Calculated properties

Q: What does DFT (r2SCAN) give for Ag6 Bi1 Sn1 (P-6m2)?
A: The volume of the unit cell is 157.8 Å³ and the number of atoms in the cell is 8.

Task: estimate the r2SCAN+D3(BJ) result for GeI3 (R-3).
Answer: volume of the unit cell (hexagonal axes) 1027 Å³, number of formula units Z 6 and volume per atom 42.79 Å³

Q: What does DFT (r2SCAN) give for Co1 Ir1 Mo2 (Pmm2)?
A: The volume of the unit cell (Z = 1) is 56.16 Å³ and the volume per atom is 14.04 Å³.

Task: estimate the DFT (r2SCAN) result for MgPt2Ag (P4/mmm).
Answer: volume of the unit cell 63.08 Å³, number of atoms in the cell 4 and volume per atom 15.77 Å³